CuMg2GaS4 [I-42m] by r2SCAN => largest longitudinal piezoelectric stress constant 0.28 C/m², maximum longitudinal piezoelectric strain coefficient 3.9 pC/N, highest shear-mode piezoelectric charge coefficient 7.8 pC/N, magnitude of the hydrostatic piezoelectric coefficient d$_{h}$ 0.0 pC/N, highest longitudinal piezoelectric coefficient g 55.8 mV m/N, square of the maximum thickness-mode electromechanical coupling factor 1.0 %
half-Heusler IrTiSb [F-43m] by r2SCAN => largest longitudinal piezoelectric stress constant 1.12 C/m², maximum longitudinal piezoelectric strain coefficient 7.3 pC/N, highest shear-mode piezoelectric charge coefficient 12.7 pC/N, magnitude of the hydrostatic piezoelectric coefficient d$_{h}$ 0.0 pC/N, highest longitudinal piezoelectric coefficient g 32.2 mV m/N, square of the maximum thickness-mode electromechanical coupling factor 2.1 %
chalcopyrite AgGaSe2 [I-42d] by r²SCAN+rVV10 and r²SCAN => largest longitudinal piezoelectric stress constant 0.29 C/m², magnitude of the hydrostatic piezoelectric coefficient d$_{h}$ 0.0 pC/N, square of the maximum thickness-mode electromechanical coupling factor 1.0 %, maximum e$_{31}$,f of a clamped film 0.43 C/m²
BeZnSe$_{2}$ [Pmn2$_{1}$] by r2SCAN => largest longitudinal piezoelectric stress constant 0.14 C/m², maximum longitudinal piezoelectric strain coefficient 1.4 pC/N, highest shear-mode piezoelectric charge coefficient 2.7 pC/N, magnitude of the hydrostatic piezoelectric coefficient d$_{h}$ 0.1 pC/N, highest longitudinal piezoelectric coefficient g 18.1 mV m/N, square of the maximum thickness-mode electromechanical coupling factor 0.2 %